First-principles data

[r²SCAN] Al4Y in Imma, #74: volume of the conventional unit cell = 377.6 Å³, number of atoms in the cell = 20, volume per atom = 18.88 Å³
[r²SCAN] ε-NNb in P6_3/mmc, #194: volume of the unit cell = 86.96 Å³, number of atoms in the cell = 8
[r²SCAN] BiCs3SbY in Pmmm, #47: unit cell volume = 643.6 Å³, number of atoms in the cell = 12
[MACE-MPA-0+D3(BJ) (machine-learned potential)] CdHgS6Zn4 in Pm, #6: volume of the conventional unit cell = 256.6 Å³, number of formula units Z = 1
[PBEsol] CsHfI3 in P6_3/mmc, #194: volume of the conventional unit cell (Z = 2) = 374.1 Å³
[r²SCAN] SnTi5 in Cmmm, #65: volume of the conventional unit cell (Z = 2) = 213.5 Å³, volume per atom = 17.79 Å³
[r²SCAN] Sc4Hf2Tc3Al3 in P4/mmm: volume of the unit cell (Z = 1) = 218.2 Å³, volume per atom = 18.18 Å³
[PBEsol] LaAuIn in Pnma: conventional cell volume (12 atoms) = 296.3 Å³, volume per atom = 24.69 Å³
[PBE] Al2Cd2InO8Sc in Pm, #6: conventional cell volume (Z = 1) = 173.6 Å³
[r²SCAN+U] MnFeGa2Rh4O12 in Pmm2: cell volume V (Z = 1) = 212.0 Å³, volume per atom = 10.60 Å³
[r²SCAN] GePdY2 in P2_1/m, #11: unit cell volume (Z = 2) = 184.1 Å³
[PBE] O3SnZn in R3c, #161: volume of the conventional unit cell (hexagonal axes, Z = 6) = 352.6 Å³
[r²SCAN+D3(BJ)] wurtzite BP: conventional cell volume = 46.12 Å³, number of atoms in the cell = 4, volume per atom = 11.53 Å³
[r²SCAN+U] U3O8 in Cmmm: volume of the unit cell = 337.9 Å³, number of formula units Z = 2
[PET-OMAD-S (machine-learned potential)] AuK2 in P6/mmm, #191: cell volume V (Z = 1) = 96.34 Å³
[r²SCAN+rVV10] GaRhSb3Y in I4/mmm, #139: cell volume V (Z = 4) = 551.5 Å³, volume per atom = 22.98 Å³